{"formula": "Hg2Zn3CdSe6", "sg": "P1", "xc": "DFT-PBEsol", "conventional cell volume [Å³]": 303.1, "number of formula units Z": 1}
{"formula": "ZnSiO3 (zinc metasilicate)", "sg": "R-3c", "xc": "DFT (r2SCAN)", "conventional cell volume (hexagonal axes) [Å³]": 320.3, "number of atoms in the cell": 30}
{"formula": "Ti2Ge2SbTe", "sg": "Pmma", "xc": "DFT (r2SCAN)", "conventional cell volume (Z = 2) [Å³]": 228.8}
{"formula": "NiIrGeSi", "sg": "Pmm2", "xc": "DFT (r2SCAN)", "conventional cell volume (4 atoms) [Å³]": 52.75}